Computed values

r2SCAN+U shifted to the HSE06 gap run on rhombohedral MnCdLi2F6 (No. 146) finished: static refractive index n(0) = 1.50, high-frequency dielectric constant = 2.25, refractive index at 589 nm = 1.51, long-wavelength birefringence = 0.011, optical anisotropy Δn (589 nm) = 0.012, Abbe no. = 70
r2SCAN run on rhombohedral SrSbO3 (No. 148) finished: crystal density = 5.96 g/cc, cohesive energy per atom = 4.76 eV atom⁻¹
MACE-MPA-0 (machine-learned potential) run on monoclinic NiRu3W2 (No. 8) finished: incompressibility = 254 GPa
Boltzmann equation in r2SCAN run on GdLu3O6 (Ia-3), temperature: 300 finished: average phonon linewidth-to-frequency ratio at 300 K from the Boltzmann transport equation with r2SCAN = 1.48 %
r2SCAN run on monoclinic Au2PtSr8N (No. 10) finished: product of resistivity and electron mean free path along the least favourable axis = 49.0 ×10⁻¹⁶ Ω m²
r2SCAN+rVV10 run on tetragonal In3SbSe2 (No. 139) (remark: metallic, and in good metals electrons carry most of the heat) finished: bulk-to-shear modulus ratio = 2.07, longitudinal wave speed c_L = 3.83 km/s, transverse acoustic velocity = 2.07 km/s, average acoustic velocity = 2.31 km/s, Debye temperature = 234 K, κ_ph,min = 0.51 W m-1 K-1
r2SCAN and HSE06 run on Ca3CuIrO6 (C2/c) finished: high-frequency dielectric constant = 4.48, ε_ionic = 9.63, refractive index = 2.12, birefringence Δn = 0.230, reflectance in the transparent region below the gap = 0.128, optical polarizability = 17.3 Å³ per formula unit
r2SCAN+U run on orthorhombic Np2UO6 (No. 71) finished: absolute value of the spin moment μ_S at the U site (SOC included) = 1.59 μB, absolute value of the spin moment μ_S at the Np site (SOC included) = 2.56 μB, total spin moment (SOC included) = 7.63 μB per formula unit
r2SCAN with HSE06 band edges run on cristobalite-type boron phosphate, C_O defect finished: charge-state transition level (2-/1-) referenced to the VBM = 7.34 eV, charge-state transition level (2-/1-) under the CBM = 2.17 eV
r2SCAN run on Sc12Cu5In (Immm) finished: avg. Bader vol. (Sc) = 15.8 Å³, avg. Bader vol. (Cu) = 27.5 Å³, avg. Bader vol. (In) = 42.8 Å³
r2SCAN run on monoclinic Ge2Sb (No. 12) finished: incompressibility = 36 GPa
rSCAN run on hexagonal Cu2Sc (No. 191) finished: electronic DOS in a window of about ±0.2 eV centered on the Fermi energy = 0.648 states/eV per atom, ⟨v_F⟩ = 4.676 10⁵ m/s